Simulation summary

Calculations on Ca1 O3 Zr1 [Cmcm] with DFT-r2SCAN yield a ΔE_hull of 35 meV atom⁻¹, an energy of cohesion of 6.82 eV atom⁻¹ and a ρ_calc of 4.55 g/cc. As measured, Ca1 O3 Zr1 (perovskite type, Pnma) has a density of 4.621 g/cm³ (X-ray cell volume).
Calculations on O48 Ru1 Ti16 Zn15 [R3] with HSEsol yield a calculated energy gap of 2.55 eV.
Calculations on HfFeGe [P-62m] with DFT-r2SCAN yield a ρ_calc of 10.91 g/cc, an energy above the convex hull of competing phases of 21 meV atom⁻¹ and an energy of cohesion of 5.51 eV atom⁻¹.
Calculations on Ir1 Ni11 [P-62m] with DFT-r2SCAN yield a magnetic moment of 0.71 μ_B/atom.